Calculations on Y2AlSnC (P4/mmm) with r²SCAN yield a formation energy of -0.57 eV per atom.
With r2SCAN+rVV10, we obtain for WTi₂Si₃ (No. 38) (remark: doubtful: it includes the strain energy of another functional's geometry) a formation energy of -0.36 eV per atom.
Calculations on CeIrH₆ (No. 166) with r²SCAN yield a formation energy of -0.57 eV per atom.
With r²SCAN, we obtain for CuIn₃ (No. 156) a formation energy of 0.10 eV per atom.
Calculations on Cu₃Mo₂O₁₀ (No. 14) with r²SCAN yield a formation energy of -1.36 eV per atom.
Calculations on PdGeS3 (C2/m) (no spin) with r2SCAN+rVV10 yield a formation energy of -0.43 eV per atom.
Calculations on Sn₅Te₆ (No. 12) with HSE06 yield a formation energy of -0.23 eV per atom.
With RPA@PBEsol, we obtain for MnCoNiZn (No. 216) (remark: doubtful: it includes the strain energy of another functional's geometry) a formation energy of -0.11 eV per atom.
With r²SCAN, we obtain for Cu₁₃Zn₃ (No. 187) a formation energy of -0.06 eV per atom.
Calculations on Na2MoO2S2 (C2/c) with HSE06 yield a formation energy of -1.45 eV per atom.
With PBEsol, we obtain for Pt₂CuAl (No. 139) a formation energy of -0.72 eV per atom.
Calculations on BiGa₃O₆ (No. 19) (no spin) with r2SCAN+U+rVV10 yield a formation energy of -1.94 eV per atom.
Calculations on CsPH₂ (No. 44) with r2SCAN+rVV10 yield a formation energy of -0.37 eV per atom.
Calculations on DyPtSn (No. 189) with r²SCAN yield a formation energy of -1.20 eV per atom.
With r²SCAN, we obtain for Mg₁₂In₃Sn (No. 123) a formation energy of -0.12 eV per atom.
With PBEsol, we obtain for Cu₂ZnTiS₂Se₂ (No. 40) a formation energy of -0.60 eV per atom.
Calculations on Cu₂CdSiSSe₃ (No. 8) with PET-OMat-S (machine-learned potential) yield a formation energy of -0.41 eV per atom.
With r²SCAN, we obtain for LaWBO₆ (No. 4) a formation energy of -2.91 eV per atom.
With LDA, we obtain for SrScFe₄Ge₄ (No. 12) (remark: doubtful: it includes the strain energy of another functional's geometry) a formation energy of -0.39 eV per atom.
Calculations on SnCd₃STe₃ (No. 156) with mBEEF yield a formation energy of -0.46 eV per atom.
Calculations on SrAl₂GaGe (No. 44) with r2SCAN-L (remark: doubtful: it includes the strain energy of another functional's geometry) yield a formation energy of -0.33 eV per atom.
Calculations on C₇H₆BrNO (No. 19) with r2SCAN+rVV10 yield a formation energy of -0.03 eV per atom.
With r²SCAN, we obtain for ZrTiCu₂ (No. 123) a formation energy of -0.10 eV per atom.
As measured, HoPt (Pnma) has a formation enthalpy of -243.5 kJ/mol, or -1.262 eV/atom (298 K, high temperature calorimetry). With r²SCAN, we obtain for HoPt (No. 63) a formation energy of -1.41 eV per atom.
With SevenNet-l3i5 (machine-learned potential), we obtain for Rh4Co2Al3Pt3 (Cmmm) (2 + 2 superlattice) a formation energy of -0.47 eV per atom.
Calculations on Mn₁₁Pd₂₁ (No. 123) with r²SCAN yield a formation energy of -0.44 eV per atom.
With r²SCAN, we obtain for CrFeAlB₂ (No. 38) a formation energy of -0.34 eV per atom.
With r²SCAN, we obtain for CaPd2P2 (P4/nmm) a formation energy of -0.83 eV per atom.
With r²SCAN, we obtain for TmNiSn (Pnma) a formation energy of -0.71 eV per atom.
As measured, TaB2 (P6/mmm) has a formation enthalpy of -209.2 kJ/mol (hexagonal, 298 K). With r²SCAN, we obtain for AlB2-type TaB₂ (No. 191) a formation energy of -0.68 eV per atom.
With r²SCAN, we obtain for Ti₆N₅ (No. 12) a formation energy of -1.85 eV per atom.
Calculations on Na₂BaBr₄ (No. 63) with r2SCAN+rVV10 yield a formation energy of -2.09 eV per atom.